Calculated properties

- FeCo4Zn5 in P4/mmm: SevenNet-l3i5 (machine-learned potential) (remark: doubtful: it relaxed to a cell whose proportions differ from the given one's by over 8%) volume of the conventional unit cell (10 atoms) 123.4 Å³, volume per atom 12.34 Å³
- Zr2AgIn in P4/mmm: DFT (r2SCAN) cell volume V 83.31 Å³, number of atoms in the cell 4
- LuCoC2 in Amm2: DFT-PBE conventional cell volume 92.05 Å³, number of formula units Z 2
- SrHfO3 in Cmcm: MACE-MPA-0+D3(BJ) (machine-learned potential) volume of the unit cell (Z = 8) 547.5 Å³, volume per atom 13.69 Å³
- rutile GeO2: PET-MAD-S 1.6 (machine-learned potential) cell volume V 55.87 Å³, number of formula units Z 2, volume per atom 9.311 Å³
- LaWN3 in R3c: HSE06+D3 unit cell volume (hexagonal axes, Z = 6) 373.2 Å³, volume per atom 12.44 Å³
- PtRh4 in I4/m: DFT-PBEsol volume of the conventional unit cell (10 atoms) 138.0 Å³
- Li2SrCl4 in I-42m: r²SCAN+rVV10 unit cell volume 309.3 Å³, number of formula units Z 2
- In4GeO8 in C2/m: DFT-PBEsol conventional cell volume (Z = 2) 345.0 Å³, volume per atom 13.27 Å³
- Ge2N2O in Cmc21: SevenNet-l3i5 (machine-learned potential) unit cell volume 284.0 Å³, number of atoms in the cell 20
- Li4Mg4Pt3AuIn4 in P-43m: DFT-PBEsol volume of the unit cell 268.8 Å³, number of atoms in the cell 16
- MgGa2S3Se in P1: r²SCAN+rVV10 cell volume 158.5 Å³, number of atoms in the cell 7
- MgHgZn2Te4 in Amm2: hybrid DFT (HSE06) volume of the unit cell 506.7 Å³, number of atoms in the cell 16
- Zr5Ge3 in P63/mcm: rev-vdW-DF2 volume of the conventional unit cell (16 atoms) 314.4 Å³
- YbMg4Te5 in I-4: r²SCAN+rVV10 unit-cell volume 702.8 Å³, number of atoms in the cell 20
- NaNbO3 in Pm-3m: DFT (r2SCAN) unit cell volume 61.55 Å³, number of formula units Z 1, volume per atom 12.31 Å³
- K3SrCe2O6 in C2/m: r²SCAN+U cell volume 424.3 Å³, number of atoms in the cell 24
- tetragonal BaTiO3: rigid-ion Morse (force field) (remark: doubtful) cell volume 64.12 Å³, number of atoms in the cell 5, volume per atom 12.82 Å³
- Ti5C4O in Immm: MACE-MPA-0 (machine-learned potential) conventional cell volume (Z = 2) 203.0 Å³, volume per atom 10.15 Å³
- Zr3CN2 in Immm: DFT-PBEsol unit cell volume 144.7 Å³, number of formula units Z 2, volume per atom 12.06 Å³
- Zr5CuSn3 in P63/mcm: DFT-PBEsol volume of the conventional unit cell (Z = 2) 369.4 Å³
- SnW4S3Se7 in P3m1: r²SCAN+rVV10 unit cell volume (15 atoms) 313.7 Å³
- U3NbC4 in P2/c: r²SCAN+rVV10 unit-cell volume (Z = 2) 224.5 Å³
- TaNb2 in Fmmm: PET-MAD-S 1.6 (machine-learned potential) unit cell volume (12 atoms) 218.8 Å³
- MgF2 in C2/m: r²SCAN+rVV10 volume of the unit cell (132 atoms) 1723 Å³
- Cd3Zn3S2Te3Se in Pm: DFT (r2SCAN) volume of the unit cell 328.5 Å³, number of atoms in the cell 12
- Ba2CuAgO3 in Cm: MACE-MPA-0+D3(BJ) (machine-learned potential) unit cell volume (14 atoms) 310.7 Å³, volume per atom 22.20 Å³
- HgMg3Te2Se2 in Cmm2: MACE-MPA-0 (machine-learned potential) unit-cell volume 504.7 Å³, number of formula units Z 2
- Pb3SeTe2 in I4/mmm: MACE-MPA-0 (machine-learned potential) conventional cell volume 405.0 Å³, number of atoms in the cell 12
- TaPt2S3Se3 in Cm: r²SCAN+D3(BJ) volume of the unit cell 371.1 Å³, number of atoms in the cell 18
- ZrTaNb2Ge2 in P4mm: hybrid DFT (HSE06) unit cell volume (Z = 1) 106.0 Å³
- Fe7Ni2 in P-3m1: DFT-PBEsol unit cell volume (Z = 1) 99.82 Å³